Computed values

intermetallic Au₃Sn₂Bi (P2₁/m, #11) by r2SCAN -> total DOS at the Fermi energy calculated with SOC 0.43 per eV per atom
FeNi2Rh5 (I4/mmm) by r2SCAN -> Ni–Rh nearest-neighbor distance 2.58 Å, Fe–Rh nearest-neighbor distance 2.65 Å